First-principles data

Q: What does PBEsol give for AgZnAlTe3 [#8]?
A: The volume of the conventional unit cell is 351.2 Å³ and the number of atoms in the cell is 12.

Task: estimate the PBEsol result for Hf3V2N6 [#166].
Answer: unit-cell volume (hexagonal axes, 33 atoms) 366.3 Å³